Compound, Space group, Case, Method, Remark, Result
FeP₄Si₄, P1, -, HSE06+SOC, -, "σ/τ (undoped, best-conducting axis, 900 K) 0.00026 ×10¹⁸ per Ω m s; second-largest eigenvalue of the σ/τ tensor at zero doping and 900 K 0.00012 ×10¹⁸ per Ω m s; lowest principal conductivity over scattering time at 900 K without doping 7.7e-05 ×10¹⁸ per Ω m s"
CCdZr₃, Cmcm, -, PBEsol, -, mean density of states in a window of roughly ±0.2 eV centred on EF 0.750 states/eV per atom
double perovskite BiCl₆Cs₂Cu, -, -, r²SCAN+rVV10, -, electron effective mass for density of states calculations 1.0 mₑ; Nc at 300 K 2.6e+19 per cm³; energy separation to the next conduction band 1.76 eV; hole eff. mass 0.58 mₑ; valence-band density-of-states effective mass 1.6 mₑ; effective valence band density of states (300 K) 5.1e+19 per cm³
SrNi2Ge, P63/mmc, -, r²SCAN, -, calculated density 6.06 g/cc; decomposition energy (negative if stable) 2 meV atom⁻¹; cohesive energy Ec 4.16 eV per atom; DOS at the Fermi level 0.55 per eV per atom
Ca₃O₄Zn, Cmmm, holes, HSE06+SOC, -, thermopower at 900 K for a doping level of 1e+18 cm⁻³ 885 μV/K; thermopower at 900 K for a doping level of 1e+19 cm⁻³ 687 μV/K; thermopower at 900 K for a doping level of 1e+20 cm⁻³ 489 μV/K; thermopower at 900 K for a doping level of 1e+21 cm⁻³ 294 μV/K
BHf₂InZr, P4/mmm, -, r²SCAN, -, free-carrier plasma energy without interband screening 3.58 eV; lowest plasmon energy 0.74 eV; width of the transparent region above the plasmon frequency 0.04 eV; solar absorptance αs (opaque) 53 %; VLT (10 nm film) 21 %; width of the photon-energy range with hyperbolic dispersion 0.00 eV
Mg₅Ni₃O₈, R3̄m, -, r²SCAN+U and HSE06, -, frequency of the highest polar LO mode 685 cm⁻¹
Mg2FeTeO6, P1, "(001) surface, ending in Fe over 3 O, from the bulk band edges", r²SCAN+U, -, surface ionization potential (IP) 5.2 eV
Cu2B2SeS3, C2, "S on B's site, in the growth that favours it most", r²SCAN with HSE06 band edges, further charges may be stable, ΔEf(q = -1) with the Fermi energy at the VBM 5.12 eV; ΔEf(q = -2) with the Fermi energy at the VBM 6.89 eV; ΔEf(q = -3) with the Fermi energy at the VBM 9.15 eV
Rb2PuO2F4, C2/m, -, r²SCAN+U, -, nearest-neighbour bond length d(Pu–O) 1.76 Å; nearest-neighbour bond length d(Pu–F) 2.21 Å; nearest-neighbour bond length d(Rb–F) 2.86 Å
Al₂HfPd₄Y, P6̄m2, -, r²SCAN, -, "unscreened plasma frequency 4.67 eV; Fermi-surface rms average of vF 5.12 ×10⁵ m/s; product of resistivity and mean free path 12.3 ×10⁻¹⁶ Ω m²; ħω_p,min 3.30 eV; maximum plasma frequency 5.22 eV; resistivity × MFP along the best axis 10.3 ×10⁻¹⁶ Ω m²"
GaPdPt₃, Cmcm, -, r²SCAN, -, mean atomic volume 15 A^3/atom